Simulation summary

With r2SCAN+rVV10, we obtain for hexagonal NiRu$_{5}$ (No. 187) (+1.2% uniaxial strain along [1-100]) a density of states within about 0.2 eV of the Fermi level of 0.910 states/eV per atom, an energy relative to the unstrained cell of 2.627 meV/atom and a uniaxial stress, positive in tension of 5.438 GPa.
With HSE06, we obtain for SrCu2GaSn (Imm2) a density of states within about 0.2 eV of the Fermi level of 0.406 states/eV per atom.
Calculations on cubic GaRhIrTi (No. 216) with r2SCAN yield a density of states within about 0.2 eV of the Fermi level of 0.928 states/eV per atom, a mean Fermi velocity of 2.418 10⁵ m/s, a Drude plasma energy (mean over directions) of 3.638 eV and a resistivity times mean free path, ρλ (mean over directions) of 10.31 10⁻¹⁶ Ω m².
Calculations on an orthorhombic LaBaSi$_{2}$(100) slab (No. 63) (9.1 Å film) with HSE06 yield a density of states within about 0.2 eV of the Fermi level of 0.568 states/eV per atom.
Calculations on WMoPt4 (P4/mmm) (+0.8% uniaxial strain along [001]) with HSE06 yield a density of states within about 0.2 eV of the Fermi level of 0.528 states/eV per atom, an energy relative to the unstrained cell of 0.579 meV/atom and a uniaxial stress, positive in tension of 2.140 GPa.
With PBEsol, we obtain for TaNbMoAu (F-43m) a density of states within about 0.2 eV of the Fermi level of 0.826 states/eV per atom, a mean Fermi velocity of 3.785 10⁵ m/s, an elastic constant C11 of 213.3 GPa, an elastic constant C12 of 228.1 GPa, an elastic constant C44 of 85.54 GPa and a Drude plasma energy (mean over directions) of 4.501 eV.
Calculations on Ba3Si5 (P-62m) with r2SCAN+D3(BJ) yield a density of states within about 0.2 eV of the Fermi level of 0.329 states/eV per atom.
Calculations on orthorhombic Pu (No. 70) (+1.2% biaxial strain in the (010) plane) with r2SCAN yield a density of states within about 0.2 eV of the Fermi level of 2.013 states/eV per atom, a mean Fermi velocity of 2.529 10⁵ m/s, an energy relative to the unstrained cell of 6.483 meV/atom and a mean in-plane stress, positive in tension of 4.852 GPa.